Calculated properties

- spinel CuAl5S8: DFT (r2SCAN) isochoric heat capacity (50 K) 38 J/(mol K), isochoric heat capacity (100 K) 130 J/(mol K), isochoric heat capacity (200 K) 252 J/(mol K), isochoric heat capacity (298 K) 298 J/(mol K), isochoric heat capacity (600 K) 336 J/(mol K), isochoric heat capacity (1000 K) 344 J/(mol K)
- brownmillerite-type Sr2MnGaO5: r²SCAN+U isochoric heat capacity (50 K) 30.6 J/(mol K), isochoric heat capacity (100 K) 83.7 J/(mol K), isochoric heat capacity (200 K) 150.3 J/(mol K), isochoric heat capacity (298 K) 180.9 J/(mol K), isochoric heat capacity (600 K) 211.5 J/(mol K), isochoric heat capacity (1000 K) 219.6 J/(mol K)
- Cu3VTeS3 [R3m]: DFT (r2SCAN) isochoric heat capacity (50 K) 48.8 J/(mol K), isochoric heat capacity (100 K) 105.6 J/(mol K), isochoric heat capacity (200 K) 160.8 J/(mol K), isochoric heat capacity (298 K) 179.2 J/(mol K), isochoric heat capacity (600 K) 194.4 J/(mol K), isochoric heat capacity (1000 K) 197.6 J/(mol K)
- Mg5MnSe6 [C2/m]: DFT (r2SCAN) isochoric heat capacity (50 K) 85 J/(mol K), isochoric heat capacity (100 K) 197 J/(mol K), isochoric heat capacity (200 K) 265 J/(mol K), isochoric heat capacity (298 K) 283 J/(mol K), isochoric heat capacity (600 K) 295 J/(mol K), isochoric heat capacity (1000 K) 298 J/(mol K)
- LaAlO3 [Imma]: DFT (r2SCAN) isochoric heat capacity (50 K) 12.5 J/(mol K), isochoric heat capacity (100 K) 35.0 J/(mol K), isochoric heat capacity (200 K) 72.0 J/(mol K), isochoric heat capacity (298 K) 93.5 J/(mol K), isochoric heat capacity (600 K) 115.0 J/(mol K), isochoric heat capacity (1000 K) 121.0 J/(mol K) [expt.: La2Al2O6 (R-3c): heat capacity 185.29 J/(mol K) (298 K)]
- Sm(SeO3)Cl [Pnma]: DFT (r2SCAN) isochoric heat capacity (50 K) 37.2 J/(mol K), isochoric heat capacity (100 K) 71.4 J/(mol K), isochoric heat capacity (200 K) 105.0 J/(mol K), isochoric heat capacity (298 K) 121.2 J/(mol K), isochoric heat capacity (600 K) 140.4 J/(mol K), isochoric heat capacity (1000 K) 145.8 J/(mol K)
- EuSbO4 [P21/c]: DFT (r2SCAN) isochoric heat capacity (50 K) 17.4 J/(mol K), isochoric heat capacity (100 K) 47.4 J/(mol K), isochoric heat capacity (200 K) 91.2 J/(mol K), isochoric heat capacity (298 K) 114.6 J/(mol K), isochoric heat capacity (600 K) 138.6 J/(mol K), isochoric heat capacity (1000 K) 145.2 J/(mol K)
- LiHF2 [R-3m]: DFT (r2SCAN) isochoric heat capacity (50 K) 8.0 J/(mol K), isochoric heat capacity (100 K) 28.4 J/(mol K), isochoric heat capacity (200 K) 52.4 J/(mol K), isochoric heat capacity (298 K) 64.0 J/(mol K), isochoric heat capacity (600 K) 82.4 J/(mol K), isochoric heat capacity (1000 K) 92.0 J/(mol K) [expt.: heat capacity 16.77 cal/(mol K) (298 K)]
- Nd(HCO2)3 [R3m]: DFT (r2SCAN) isochoric heat capacity (50 K) 32 J/(mol K), isochoric heat capacity (100 K) 94 J/(mol K), isochoric heat capacity (200 K) 150 J/(mol K), isochoric heat capacity (298 K) 176 J/(mol K), isochoric heat capacity (600 K) 234 J/(mol K), isochoric heat capacity (1000 K) 274 J/(mol K)
- AgGaSe2 [P-4m2]: r²SCAN+rVV10 isochoric heat capacity (50 K) 40.8 J/(mol K), isochoric heat capacity (100 K) 70.4 J/(mol K), isochoric heat capacity (200 K) 90.0 J/(mol K), isochoric heat capacity (298 K) 95.2 J/(mol K), isochoric heat capacity (600 K) 98.4 J/(mol K), isochoric heat capacity (1000 K) 99.2 J/(mol K)
- BaCaMgAsP [Cmc21]: r²SCAN+rVV10 isochoric heat capacity (50 K) 36.0 J/(mol K), isochoric heat capacity (100 K) 77.5 J/(mol K), isochoric heat capacity (200 K) 108.0 J/(mol K), isochoric heat capacity (298 K) 116.5 J/(mol K), isochoric heat capacity (600 K) 122.5 J/(mol K), isochoric heat capacity (1000 K) 124.0 J/(mol K)
- Sr2RuH6 [Fm-3m]: DFT (r2SCAN) isochoric heat capacity (50 K) 28.8 J/(mol K), isochoric heat capacity (100 K) 56.7 J/(mol K), isochoric heat capacity (200 K) 84.6 J/(mol K), isochoric heat capacity (298 K) 110.7 J/(mol K), isochoric heat capacity (600 K) 165.6 J/(mol K), isochoric heat capacity (1000 K) 197.1 J/(mol K)
- Tl5Hg2I4Br5 [I4/mcm]: r²SCAN+rVV10 isochoric heat capacity (50 K) 298 J/(mol K), isochoric heat capacity (100 K) 366 J/(mol K), isochoric heat capacity (200 K) 390 J/(mol K), isochoric heat capacity (298 K) 395 J/(mol K), isochoric heat capacity (600 K) 398 J/(mol K), isochoric heat capacity (1000 K) 398 J/(mol K)
- BaCaCdSb2 [Cmc21]: r²SCAN+rVV10 isochoric heat capacity (50 K) 63.5 J/(mol K), isochoric heat capacity (100 K) 101.0 J/(mol K), isochoric heat capacity (200 K) 118.0 J/(mol K), isochoric heat capacity (298 K) 121.5 J/(mol K), isochoric heat capacity (600 K) 124.0 J/(mol K), isochoric heat capacity (1000 K) 124.5 J/(mol K)
- Fe6Si2B [P-62m]: DFT (r2SCAN) isochoric heat capacity (50 K) 24.3 J/(mol K), isochoric heat capacity (100 K) 86.4 J/(mol K), isochoric heat capacity (200 K) 161.1 J/(mol K), isochoric heat capacity (298 K) 190.8 J/(mol K), isochoric heat capacity (600 K) 215.1 J/(mol K), isochoric heat capacity (1000 K) 221.4 J/(mol K)
- Mg2ZnWN4 [I-42m]: DFT (r2SCAN) isochoric heat capacity (50 K) 19.2 J/(mol K), isochoric heat capacity (100 K) 54.4 J/(mol K), isochoric heat capacity (200 K) 109.6 J/(mol K), isochoric heat capacity (298 K) 143.2 J/(mol K), isochoric heat capacity (600 K) 180.8 J/(mol K), isochoric heat capacity (1000 K) 192.0 J/(mol K)
- stibnite Sb2S3 [Pnma]: r²SCAN+rVV10 isochoric heat capacity (50 K) 41.0 J/(mol K), isochoric heat capacity (100 K) 77.5 J/(mol K), isochoric heat capacity (200 K) 107.5 J/(mol K), isochoric heat capacity (298 K) 116.5 J/(mol K), isochoric heat capacity (600 K) 122.5 J/(mol K), isochoric heat capacity (1000 K) 124.0 J/(mol K) [expt.: heat capacity 121 J/(mol K) (298 K)]
- HfSiS [P4/nmm]: DFT (r2SCAN) isochoric heat capacity (50 K) 10.8 J/(mol K), isochoric heat capacity (100 K) 32.1 J/(mol K), isochoric heat capacity (200 K) 57.0 J/(mol K), isochoric heat capacity (298 K) 65.7 J/(mol K), isochoric heat capacity (600 K) 72.3 J/(mol K), isochoric heat capacity (1000 K) 73.8 J/(mol K)
- BaGa2As2 [P21/c]: r²SCAN+rVV10 isochoric heat capacity (50 K) 47.5 J/(mol K), isochoric heat capacity (100 K) 88.0 J/(mol K), isochoric heat capacity (200 K) 113.0 J/(mol K), isochoric heat capacity (298 K) 119.0 J/(mol K), isochoric heat capacity (600 K) 123.5 J/(mol K), isochoric heat capacity (1000 K) 124.0 J/(mol K)
- Sr5Ga2F16 [Ccce]: DFT (r2SCAN) isochoric heat capacity (50 K) 110 J/(mol K), isochoric heat capacity (100 K) 267 J/(mol K), isochoric heat capacity (200 K) 435 J/(mol K), isochoric heat capacity (298 K) 499 J/(mol K), isochoric heat capacity (600 K) 552 J/(mol K), isochoric heat capacity (1000 K) 566 J/(mol K)
- GaCrV2O6 [R3]: r²SCAN+U isochoric heat capacity (50 K) 13 J/(mol K), isochoric heat capacity (100 K) 56 J/(mol K), isochoric heat capacity (200 K) 140 J/(mol K), isochoric heat capacity (298 K) 185 J/(mol K), isochoric heat capacity (600 K) 230 J/(mol K), isochoric heat capacity (1000 K) 242 J/(mol K)
- Sc4GeTe3 [Cmmm]: DFT (r2SCAN) isochoric heat capacity (50 K) 67.2 J/(mol K), isochoric heat capacity (100 K) 136.8 J/(mol K), isochoric heat capacity (200 K) 179.2 J/(mol K), isochoric heat capacity (298 K) 190.4 J/(mol K), isochoric heat capacity (600 K) 196.8 J/(mol K), isochoric heat capacity (1000 K) 198.4 J/(mol K)
- W3Mo [Fm-3m]: DFT (r2SCAN) isochoric heat capacity (50 K) 21.2 J/(mol K), isochoric heat capacity (100 K) 60.8 J/(mol K), isochoric heat capacity (200 K) 87.2 J/(mol K), isochoric heat capacity (298 K) 93.6 J/(mol K), isochoric heat capacity (600 K) 98.4 J/(mol K), isochoric heat capacity (1000 K) 99.2 J/(mol K)
- CsKC4N6 [C2/c]: DFT (r2SCAN) isochoric heat capacity (50 K) 85 J/(mol K), isochoric heat capacity (100 K) 136 J/(mol K), isochoric heat capacity (200 K) 178 J/(mol K), isochoric heat capacity (298 K) 203 J/(mol K), isochoric heat capacity (600 K) 245 J/(mol K), isochoric heat capacity (1000 K) 270 J/(mol K)